With SevenNet-0 (machine-learned potential), we obtain for hexagonal GaN a cell volume (Z = 2) of 46.99 Å³.
Calculations on FrF in Pm3̄m, cubic with r2SCAN+U yield a unit-cell volume (2 atoms) of 52.96 Å³.
With HSE06, we obtain for LiTiSiO₄ in Pnma, orthorhombic a cell volume V (Z = 4) of 285.9 Å³ and a volume per atom of 10.21 Å³.
With r2SCAN+rVV10, we obtain for Ca₃Sc₂O₇ in I4/mmm, tetragonal a unit-cell volume (24 atoms) of 322.3 Å³.
Calculations on ordered NaZnAs₀.₅P₀.₅ in P4̄m2, tetragonal with optB88-vdW yield a conventional cell volume of 120.1 Å³ and a number of atoms in the cell of 6.
Calculations on CuAu-ordered GaSb₀.₅As₀.₅ in P4̄m2, tetragonal with r²SCAN yield a volume of the unit cell (4 atoms) of 102.9 Å³.
Calculations on BaAl₂HfO₆ in P4/mmm, tetragonal with r²SCAN yield a unit cell volume (Z = 1) of 104.2 Å³ and a volume per atom of 10.42 Å³.
Calculations on SrHfO₃ in R3̄c, rhombohedral with r²SCAN yield a volume of the conventional unit cell (hexagonal axes, Z = 6) of 411.0 Å³.
With SevenNet-0 (machine-learned potential), we obtain for ZrNbF₆ in Fm3̄m, cubic a unit cell volume of 613.2 Å³, a number of formula units Z of 4 and a volume per atom of 19.16 Å³.
Calculations on HgZn₂S₃ in R3m, rhombohedral with MACE-MPA-0 (machine-learned potential) yield a unit cell volume (hexagonal axes) of 402.8 Å³, a number of formula units Z of 3 and a volume per atom of 22.38 Å³.
With PBEsol, we obtain for ordered CdSe₀.₂Te₀.₈ in I4/mmm, tetragonal a unit cell volume of 524.3 Å³, a number of atoms in the cell of 20 and a volume per atom of 26.22 Å³.
Calculations on RbKNaAs in P6₃mc, hexagonal with PET-OMAD-S (machine-learned potential) yield a conventional cell volume (Z = 2) of 268.7 Å³ and a volume per atom of 33.59 Å³.
Calculations on Os₂Ir₅Al₈ in Cmmm, orthorhombic with r²SCAN yield a cell volume (60 atoms) of 807.0 Å³.
Calculations on AgP3H6 in I212121 with r²SCAN yield a unit cell volume (40 atoms) of 675.6 Å³.
With r²SCAN, we obtain for Li₃SrTaO₅ in P1̄, triclinic a volume of the conventional unit cell of 243.2 Å³, a number of atoms in the cell of 20 and a volume per atom of 12.16 Å³.
With PET-OMat-S (machine-learned potential), we obtain for TaOTe in Pmn21 a unit cell volume (6 atoms) of 108.8 Å³ and a volume per atom of 18.14 Å³.
Calculations on Pt₁₂AgSn₃ in P4/mmm, tetragonal with r²SCAN yield a unit cell volume (Z = 1) of 258.2 Å³.
Calculations on Au2GeTe3 in Imm2 with PBEsol yield a unit cell volume (Z = 2) of 358.0 Å³.
With PET-OMAD-S (machine-learned potential), we obtain for CdSnF₆ in R3̄, rhombohedral a unit cell volume (hexagonal axes, 24 atoms) of 374.8 Å³.
Calculations on Mg2GeSe4 in I-42m with PBEsol yield a conventional cell volume of 378.8 Å³ and a number of formula units Z of 2.
With r²SCAN, we obtain for Ag4SiCO6 in Pm a unit cell volume (Z = 1) of 150.5 Å³ and a volume per atom of 12.54 Å³.
With optB86b-vdW, we obtain for Hf4C3N in Pm-3m a volume of the unit cell of 97.46 Å³, a number of formula units Z of 1 and a volume per atom of 12.18 Å³.
Calculations on BaAg₂SiTeSe₃ in Cm, monoclinic with r2SCAN+rVV10 yield a cell volume (Z = 2) of 433.6 Å³ and a volume per atom of 27.10 Å³.
Calculations on Mo₂Cr₃C₂ in C2/m, monoclinic with OFR2 yield a cell volume V of 145.2 Å³ and a number of formula units Z of 2.
With WC, we obtain for MgZnGeS₄ in I4̄, tetragonal a unit cell volume of 294.9 Å³ and a number of atoms in the cell of 14.
With PBE, we obtain for Ag in Fm-3m a unit cell volume (4 atoms) of 71.98 Å³.
With r²SCAN, we obtain for UTeF in P6̄m2, hexagonal a unit cell volume of 70.23 Å³ and a number of formula units Z of 1.
Calculations on NbCu₂ in I4/mmm, tetragonal with HSEsol yield a volume of the conventional unit cell of 80.89 Å³ and a number of formula units Z of 2.
With r2SCAN+rVV10, we obtain for C17H12O5 in P-1 a volume of the unit cell (Z = 2) of 631.7 Å³.
With r²SCAN, we obtain for Ca₂Re₂Si₂B in I4/mmm, tetragonal a unit cell volume (14 atoms) of 258.3 Å³.
With r²SCAN, we obtain for Nb₂Co₃Ir in R3̄m, rhombohedral a conventional cell volume (hexagonal axes, 18 atoms) of 239.4 Å³.
With PBEsol, we obtain for LiAlSi₂O₆ in C222, orthorhombic a unit cell volume (Z = 2) of 263.5 Å³.